When PbVO2 [R-3m] (+3% strain applied along the [1-100] axis) is calculated with DFT-r2SCAN, the volume is 14.5 Å³ per atom.
We ran r2SCAN shifted to the HSE06 gap on IrF4 [Fdd2] and found that its refractive index at 589 nm (along a) is 3.08, its refractive index at 589 nm (along b) is 2.23 and its refractive index at 589 nm (along c) is 2.19.
When AgVMoO8Te [P21/c] is calculated with DFT-r2SCAN, the shear modulus is 15 GPa and the Young's modulus is 38 GPa.
We ran DFT-r2SCAN on CuNi8La3 [R3m] and found that its states at the Fermi level per eV per atom of its element (La 5d) is 0.30, its states at the Fermi level per eV per atom of its element (La 4f) is 0.034, its states at the Fermi level per eV per atom of its element (Ni 3d) is 0.54 and its states at the Fermi level per eV per atom of its element (Cu 3d) is 0.043.
When Cu3YBa2O6F [Pmmm] is calculated with r2SCAN+U, the field gradient Vzz (F) is 11.9 ×10²¹ V/m² and the field gradient's asymmetry (F) is 0.49.
When VNbAs [Pnma] is calculated with DFT-r2SCAN, the unscreened plasma energy of free electrons is 3.81 eV, the least unscreened plasma energy over polarisations is 3.60 eV, the lowest plasmon is 21.37 eV, the plasmonic quality −ε1/ε2 at 633 nm is 0.11, the sunlight absorbed by an opaque piece is 39 % and the daylight through a 10 nm film is 22 %.
We ran DFT-r2SCAN on Ta2C [P-31m] and found that its nearest neighbours (Ta–C) is 2.18 Å.
When Ti2Tb2O7 [Fd-3m] is calculated with r2SCAN+rVV10 (remark: 4f moments left out), the magnetic moment is 0.00 μB per atom.
When CoSbS3 [Pnma] (300 K) is calculated with DFT-r2SCAN, the frequency below which heat is carried in 100 nm grains (50%) is 105 cm-1 and the frequency below which heat is carried in 100 nm grains (90%) is 194 cm-1.
When Ba5Zn2B4O12F2 [C2/c] is calculated with DFT-r2SCAN, the strongest infrared line is 1197 cm-1, the strongest infrared line's intensity is 4007 km/mol, the total infrared intensity is 15496 km/mol and the highest polar longitudinal frequency is 1373 cm-1.
When HfZnF6 [R-3] is calculated with DFT-r2SCAN, the bulk modulus is 13 GPa.
We ran r2SCAN+U on CuNi(SO4)2 [P21/c] and found that its mean Bader charge (Cu) is 1.36 e, its mean Bader charge (Ni) is 1.47 e, its mean Bader charge (S) is 4.10 e and its mean Bader charge (O) is -1.38 e.
When C15H13NO [Cc] is calculated with r2SCAN+rVV10, the electrons per atom (filled shells, N 2p) is 3.7 and the band centre from the valence band top (filled shells, N 2p) is -6.30 eV.
We ran r2SCAN+rVV10 on Pbam Y4C5(010) on Pmn21 Ag3PSe4(110) (remark: this method failed a lab check: work of separation) and found that its work of separation is 2.52 J/m².
When a film of PtTe (0001) on CaSb2O6 (10-11) is calculated with r2SCAN+rVV10 with HSE06 band edges (remark: this method failed a lab check: a barrier's change between two metals on one substrate), the electron barrier is 1.49 eV and the hole barrier is 3.31 eV.
When T1-phase NbNaO3 [Cmcm] is calculated with r2SCAN shifted to the HSE06 gap, the onset of direct absorption at 1 per μm is 3.71 eV, the calculated onset above band gap is 0.57 eV, the onset of direct absorption at 10 per μm is 3.97 eV, the direct absorption at 589 nm is 0.00 per μm and the efficiency of an ideal solar cell 0.5 μm thick by direct absorption is 0.7 %.
When Cu3P11 [Cm] is calculated with DFT-r2SCAN, the bulk over shear modulus is 1.34, the longitudinal sound speed is 6.46 km/s, the transverse sound speed is 3.95 km/s, the mean sound speed is 4.36 km/s, the Debye temperature is 495 K and the minimum lattice thermal conductivity is 1.2 W/(m K).
When TaV2Mo3 [P4/mmm] is calculated with DFT-r2SCAN, the unscreened plasma energy of free electrons is 7.42 eV, the least unscreened plasma energy over polarisations is 6.82 eV, the lowest plasmon is 11.19 eV, the sunlight absorbed by an opaque piece is 33 %, the daylight through a 10 nm film is 16 % and the width of hyperbolic range is 0.00 eV.
We ran DFT-r2SCAN on Bi4MgO8 [P1] and found that its powder d is 20.6 pm/V, its largest d with pump and harmonic polarised alike is 34.8 pm/V and its Miller ratio is 0.173 pm/V.
We ran r2SCAN+rVV10 with HSE06 band edges on S_{F} in C15H13F [Cc] and found that its zero phonon line (hole capture at charge -1) is 2.42 eV, its relaxation energy (hole capture at charge -1) is 0.14 eV, its mean phonon energy (hole capture at charge -1) is 96 meV, its emission peak if radiative (hole capture at charge -1) is 2.29 eV and its emission width at 300 K (hole capture at charge -1) is 0.28 eV.
We ran PET-OMat-S (machine-learned potential) on TaLuSe4 [C2/c] and found that its formation energy is -1.04 eV per atom.
When Au4PtPd3 [I4/mmm] is calculated with DFT-r2SCAN, the nearest neighbours (Pd–Au) is 2.83 Å and the nearest neighbours (Pd–Pt) is 2.84 Å.
When PtRuMoTa [Ama2] is calculated with DFT-PBEsol, the lowest optical phonon at the zone centre (negative if imaginary) is 49.03 cm⁻¹.
When Al7Ag [Fmmm] is calculated with DFT-r2SCAN, the unscreened plasma energy of free electrons is 9.36 eV, the least unscreened plasma energy over polarisations is 8.87 eV, the lowest plasmon is 15.67 eV, the plasmonic quality −ε1/ε2 at 633 nm is 1.1, the sunlight absorbed by an opaque piece is 13 % and the daylight through a 10 nm film is 9 %.
We ran DFT-r2SCAN on Ru2Ni7La3 [R-3m] and found that its Young's modulus is 118 GPa, its Poisson ratio is 0.35, its density is 9.15 g/cm³, its hydrostatic bulk modulus is 131 GPa and its bulk over shear modulus is 2.99.
We ran r2SCAN+rVV10 with HSE06 band edges on N on Te's site in PbSnTe2 [R3m] (site 3a at 0 0 0.77, in the growth that favours it most) and found that its formation energy with Fermi level at valence band top (charge 0) is 2.66 eV and its formation energy with Fermi level at valence band top (charge -1) is 2.67 eV.
We ran DFT-r2SCAN on Zn2NaRb3F8 [P-3m1] and found that its r2SCAN gap without the coupling is 5.58 eV.
We ran DFT-HSE06 on PtMn2Ge [P4/mmm] (-2.4% strain applied along the [100] axis) and found that its magnetic moment is 2.14 μB per atom.
When ZrAuTlSe3 [P21/m] is calculated with r2SCAN+rVV10, the electrons per atom (filled shells, Tl 6s) is 1.9, the band centre from the valence band top (filled shells, Tl 6s) is -4.84 eV, the electrons per atom (filled shells, Tl 6p) is 1.0, the electrons per atom (filled shells, Au 5d) is 9.6, the band centre from the valence band top (filled shells, Au 5d) is -4.29 eV and the electrons per atom (filled shells, Zr 4d) is 2.7.
When La2Pt3In3 [Amm2] is calculated with optB88-vdW, the density of states within about 0.2 eV of the Fermi level is 0.484 states/eV per atom.
When Ni2Cu2LuLa [P-3m1] (in the LaScCu2Ni2 lattice) is calculated with OFR2, the density of states within about 0.2 eV of the Fermi level is 0.603 states/eV per atom.
When AlPt2Y [P63/mmc] is calculated with PET-OMat-S (machine-learned potential), the shear modulus (Hill average) is 49.54 GPa, the Young's modulus (Hill average) is 131.3 GPa, the elastic constant C11 is 203.7 GPa, the elastic constant C12 is 114.3 GPa, the elastic constant C13 is 78.90 GPa and the elastic constant C33 is 185.1 GPa.